Crystal; Symmetry; Case; Theory; Remark; Result
Zn₆TaSc₂; P6/mmm; -; WC; -; density of states within about 0.2 eV of the Fermi level 0.555 states/eV per atom
Gd₅La₃O₁₂; I2₁2₁2₁; -; r2SCAN meta-GGA; -; bulk modulus 133 GPa
FeTeSe; Pmn2₁; -; r2SCAN meta-GGA; -; "lattice constant a 3.743 Å; lattice constant b 5.008 Å; lattice constant c 6.013 Å; density 7.733 g/cm³; mean distance to the nearest neighbour 2.447 Å"
Al₄ZnZr; Cmmm; -; r2SCAN meta-GGA; -; "mean Bader basin volume (Zr) 16.1 Å³; mean Bader basin volume (Zn) 17.2 Å³; mean Bader basin volume (Al) 16.7 Å³"
Mg2HfSnO6; R3; -; HSE06 hybrid DFT; -; "calculated least direct gap 5.76 eV; calculated band gap with spin-orbit coupling 5.67 eV; calculated least direct gap with spin-orbit coupling 5.74 eV"
YAgSeS; P21; -; r²SCAN+SOC; -; "undoped Seebeck coefficient (best conducting, 900 K) -330 μV/K; undoped Seebeck coefficient (second, 900 K) 120 μV/K; undoped Seebeck coefficient (third, 900 K) -65 μV/K"
Ta₂ZnSr₃O₉; P3̄m1; -; HSE06 hybrid DFT; -; calculated least direct gap 5.29 eV
Pd₁₃Fe; C2/m; -; r2SCAN meta-GGA; -; "mean Bader basin volume (Fe) 9.7 Å³; mean Bader basin volume (Pd) 15.6 Å³"
C11H17N5S2; P-1; -; r²SCAN+SOC; -; "valence spin splitting 0.00 meV; valence spin splitting coefficient α 0.00 eV Å; conduction spin splitting 0.00 meV; conduction spin splitting coefficient α 0.00 eV Å"
film of LaSb(100) (Fm3̄m) on BaSiF₆(112̄0) (R3̄m); -; -; r²SCAN+rVV10; this method failed a lab check: work of separation; work of separation 0.39 J/m²
CdTlK₂F₅; Immm; -; r2SCAN meta-GGA; -; "energy above hull 39 meV/atom; cohesive energy 3.56 eV/atom; density 4.83 g/cm³; formation energy with spin-orbit coupling -2.511 eV/atom"
C2/m NbSb2(20-1) on Ia-3 Gd2O3(110); -; -; r²SCAN+rVV10 with HSE06 band edges; "this method failed a lab check: a barrier's change between two metals on one substrate; 4f levels left out"; "electron barrier 2.31 eV; hole barrier 3.08 eV"
SnPd₂; Pnma; at 300 K; r2SCAN meta-GGA; -; "median free path (heat carriers) 3.0 nm; median speed (heat carriers) 1.4 km/s; median lifetime (heat carriers) 2.0 ps"
TiCuSbS₄; I4̄2d; -; r²SCAN+rVV10; -; "energy above competing phases 12 meV/atom; cohesive energy 4.29 eV/atom"
TaGaSr₂O₆; I4/m; F_O center, site 8h at 0.22 0.28 0; r²SCAN with HSE06 band edges; further charges may be stable; emission width at 300 K (hole capture at charge 0) 0.73 eV
V₂O₅; Pnma; Oᵢ center; r²SCAN+rVV10 with HSE06 band edges; -; zero phonon line (hole capture at charge 0) 2.11 eV
ErAu2; I4/mmm; -; r2SCAN meta-GGA; -; "shear modulus 44.6 GPa; Young's modulus 118 GPa; Poisson ratio 0.33; density 15.4 g/cm³; hydrostatic bulk modulus 115 GPa; universal anisotropy index 0.85"
Ga₃Se₂S; P3m1; +1.5% biaxial strain in the (0001) plane; HSE06+D3; -; calculated band gap 1.58 eV
Ta₄TiSc₃C₈; R3̄m; -; r2SCAN meta-GGA; -; bulk modulus 258 GPa
Be₂MgP₂; P3̄m1; -; r2SCAN meta-GGA; -; "elastic constant (C11) 208 GPa; elastic constant (C12) 43.8 GPa; elastic constant (C13) 37.5 GPa; elastic constant (C33) 191 GPa; elastic constant (C44) 45.2 GPa; elastic constant (C14) 3.1 GPa"
TaAu₃Te₄; P4̄3m; -; r2SCAN meta-GGA; -; "powder d 17.6 pm/V; largest d with pump and harmonic polarised alike 24.0 pm/V; refractive index 3.104; Miller ratio 0.027 pm/V"
SrRu2O6; P-31m; at 300 K; r2SCAN meta-GGA; -; "frequency below which heat is carried (50%) 74 cm-1; frequency below which heat is carried (90%) 216 cm-1"
Fe₄C; Cmmm; -; r2SCAN meta-GGA; -; magnetic moment 1.97 μB per atom
BeFeB; Cmcm; -; r2SCAN meta-GGA; -; volume 8.0 Å³ per atom